Crystal & Space group & Case & Method & Remark & Result \\
\hline
Ca3Ge3S4Te2 & #164 & - & DFT (r2SCAN) & - & theoretical Kane energy of the transition across the least direct gap 5.38 eV \\
Al2InN3 & P-3m1 & on the lattice of Sc2InN3 & DFT-PBEsol & without LO-TO splitting & top optical phonon 555 cm⁻¹ \\
HgHfF6 & P-6 & - & DFT (r2SCAN) & - & density 7.88 g/cm³; cohesive energy 4.63 eV/atom \\
silver tetrafluoroaurate (AgAuF4) & #12 & - & HSE06, on r2SCAN's cells & - & HSE06 gap's slope with pressure -102.7 meV per GPa \\